| Formula | Symmetry | Functional | Remark | Result |
|---|---|---|---|---|
| hexagonal MnAl2Si | P63/mmc | HSE06 hybrid DFT | - | max abs(m) in Mn atomic spheres 1.91 Bohr magnetons |
| tetragonal RbCuF5 | P4/mmm | HSE06 hybrid DFT | - | max abs(m) in Cu atomic spheres 0.58 Bohr magnetons |
| monoclinic RaSr2Mn2Si4O14 | C2 | HSE06 hybrid DFT | - | max abs(m) in Mn atomic spheres 3.32 Bohr magnetons |
| triclinic Sr8MgMn6O20 | P1 | HSE06 hybrid DFT | - | max abs(m) in Mn atomic spheres 3.27 Bohr magnetons |
| triclinic NaHg2MnCl8 | P-1 | HSE06 hybrid DFT | - | max abs(m) in Mn atomic spheres 3.73 Bohr magnetons |
| monoclinic WP3O9 | Cc | HSE06 hybrid DFT | - | max abs(m) in W atomic spheres 1.51 Bohr magnetons |
| rhombohedral Ca2MnI6 | R-3 | HSE06 hybrid DFT | - | max abs(m) in Mn atomic spheres 4.65 Bohr magnetons |
| rhombohedral MgMnCl4 | R-3m | HSE06 hybrid DFT | - | max abs(m) in Mn atomic spheres 4.50 Bohr magnetons |
| KAg2HfF8 | P-1 | HSE06 hybrid DFT | - | max abs(m) in Ag atomic spheres 0.30 Bohr magnetons; max abs(m) in F atomic spheres 0.17 Bohr magnetons |
| K2Ni(CO3)(PO4) | P21/m | HSE06 hybrid DFT | - | max abs(m) in Ni atomic spheres 1.21 Bohr magnetons |
| Ag2GaGeS4 | I-4 | HSE06 hybrid DFT | - | max abs(m) in Ge atomic spheres 0.16 Bohr magnetons; max abs(m) in S atomic spheres 0.12 Bohr magnetons |
| monoclinic K2WBr4Cl2 | C2/m | HSE06 hybrid DFT | - | max abs(m) in W atomic spheres 1.21 Bohr magnetons |
| triclinic C10H11ClCuN4O | P-1 | HSE06 hybrid DFT | - | max abs(m) in Cu atomic spheres 0.71 Bohr magnetons |
| triclinic MgNb4VO12 | P1 | HSE06 hybrid DFT | - | max abs(m) in V atomic spheres 2.08 Bohr magnetons |
| rhombohedral Ca4MnF10 | R-3m | HSE06 hybrid DFT | - | max abs(m) in Mn atomic spheres 4.37 Bohr magnetons |
| BaAg4Cu3F12 | Im-3 | HSE06 hybrid DFT | - | max abs(m) in Cu atomic spheres 0.80 Bohr magnetons |
| Sr2SmCu2NbO8 | I4/mcm | HSE06 hybrid DFT | 4f moments left out | max abs(m) in Cu atomic spheres 0.68 Bohr magnetons |
| Bi2FeO6 | P42/mnm | HSE06 hybrid DFT | - | max abs(m) in Fe atomic spheres 4.02 Bohr magnetons |
| monoclinic BaVMoO6 | C2 | HSE06 hybrid DFT | - | max abs(m) in V atomic spheres 0.78 Bohr magnetons |
| monoclinic Bi2MnBr8 | C2/m | HSE06 hybrid DFT | - | max abs(m) in Mn atomic spheres 4.56 Bohr magnetons |
| NiPtTeO6 | P42nm | HSE06 hybrid DFT | - | max abs(m) in Ni atomic spheres 1.70 Bohr magnetons |
| Cs2NpO2Cl4 | I4/mmm | HSE06 hybrid DFT | - | max abs(m) in Np atomic spheres 0.81 Bohr magnetons |
| monoclinic SrLa3Rh4O12 | Pm | HSE06 hybrid DFT | - | max abs(m) in Rh atomic spheres 0.23 Bohr magnetons; max abs(m) in O atomic spheres 0.14 Bohr magnetons |
| tetragonal BaCuFeAmO5 | P4mm | HSE06 hybrid DFT | - | max abs(m) in Am atomic spheres 5.50 Bohr magnetons; max abs(m) in Fe atomic spheres 3.75 Bohr magnetons; max abs(m) in Cu atomic spheres 0.68 Bohr magnetons; max abs(m) in O atomic spheres 0.23 Bohr magnetons |
| triclinic molybdenum pentachloride (MoCl5) | P-1 | HSE06 hybrid DFT | - | max abs(m) in Mo atomic spheres 0.67 Bohr magnetons |
| hexagonal Ba3MgIr2O9 | P63/mmc | HSE06 hybrid DFT | - | max abs(m) in Ir atomic spheres 0.69 Bohr magnetons; max abs(m) in O atomic spheres 0.17 Bohr magnetons |
| monoclinic V3O5F | P2/m | HSE06 hybrid DFT | - | max abs(m) in V atomic spheres 1.46 Bohr magnetons |
| Ra4YbMn3O12 | R-3m | HSE06 hybrid DFT | - | max abs(m) in Mn atomic spheres 2.58 Bohr magnetons; max abs(m) in Yb atomic spheres 0.99 Bohr magnetons; max abs(m) in O atomic spheres 0.14 Bohr magnetons |
| triclinic Cs2Cu(SeO4)2 | P-1 | HSE06 hybrid DFT | - | max abs(m) in Cu atomic spheres 0.75 Bohr magnetons |
| Ba2RhO4 | I41/acd | HSE06 hybrid DFT | - | max abs(m) in Rh atomic spheres 0.50 Bohr magnetons; max abs(m) in O atomic spheres 0.15 Bohr magnetons |
| monoclinic RbMgMnBr5 | C2/c | HSE06 hybrid DFT | - | max abs(m) in Mn atomic spheres 4.43 Bohr magnetons |
| Ag2CuCoO4 | P2/m | HSE06 hybrid DFT | - | max abs(m) in Cu atomic spheres 1.06 Bohr magnetons; max abs(m) in O atomic spheres 0.28 Bohr magnetons |